At the DFT-PBEsol level, BaPbZr<sub>2</sub>O<sub>6</sub> (Pm, #6) shows a unit cell volume (Z = 1) of 146.3 Å³.
According to DFT-r2SCAN, LaBiMgSiO6 (R3) has a unit cell volume (hexagonal axes, 30 atoms) of 333.6 Å³ and a volume per atom of 11.12 Å³.